DFT results

## IrGa2 (No. 12)
r²SCAN results
energy of formation: -0.45 eV/atom

## Rh9Ir2Pt (No. 123)
r²SCAN results
absorption of a small sphere in water (400 to 700 nm): 6.5 μm²/μm³
absorption of a small sphere in water (700 to 1350 nm): 1.5 μm²/μm³

## MgMnO3 (No. 148), start: r²SCAN
DFT (r2SCAN) results
band gap of the r2SCAN run from which G0W0 starts: 2.50 eV

## alpha-Bi2O2(SeO3)
PBE0 results
electronic permittivity: 4.24

## Sc4GePSe2 (No. 10)
r²SCAN results
elastic constant (C46): 15.2 GPa

## Rb4HCl2F (No. 10)
r2SCAN+rVV10 results
volume: 29.0 Å³/atom

## Li2IrSi3 (No. 194)
r2SCAN+rVV10 results
highest plasma frequency of any direction: 4.57 eV
difference between the highest and the lowest plasma frequency: 0.65 eV

## Sr8SbP4 (No. 12)
r2SCAN+rVV10 results
elastic constant (C11): 29.9 GPa
elastic constant (C12): 12.0 GPa
elastic constant (C13): 10.4 GPa
elastic constant (C22): 48.7 GPa
elastic constant (C23): 18.6 GPa
elastic constant (C33): 50.3 GPa

## HoBe13 (No. 226)
r²SCAN results
mean Bader basin volume (Ho): 15.4 Å³
mean Bader basin volume (Be): 8.9 Å³

## AuS2Br (No. 20)
r2SCAN+D4 results
remark: doubtful
hole mass (harmonic mean over directions): 1.049 m_e

## K2ReS4 (P21/m)
r2SCAN+rVV10 results
field gradient Vzz (Re): -5.08 ×10²¹ V/m²
field gradient's asymmetry (Re): 0.64
quadrupole coupling size (Re): 238 MHz
highest NQR line (Re): 66.9 MHz

## MgGeP2 (No. 122), start: r²SCAN, carriers: electrons
G0W0 from r2SCAN results
electron mass by G0W0, in the lightest direction: 0.35 mₑ
electron mass by G0W0, in the heaviest direction: 0.44 mₑ
density-of-states mass of the electrons by G0W0: 0.40 mₑ
assured density-of-states mass of the electrons by G0W0: 0.37 mₑ
complexity factor of the electrons by G0W0: 1.1
assured complexity factor of the electrons by G0W0: 1

## B2NP (No. 115), under biaxial strain of +3% in the (110) plane, other dimensions fixed
RS-DDH results
theoretical smallest direct gap: 2.155 eV

## CoPS3 (No. 12)
r2SCANh results
energy of formation: -0.49 eV/atom

## Ti3GaN (No. 127)
r²SCAN results
log moment slope with log volume: 5.70
hydrostatic bulk modulus: 173 GPa

## Tl3In2Br6 (No. 12)
r2SCAN+rVV10 results
states at Fermi level with spin-orbit coupling: 0.10 per eV per atom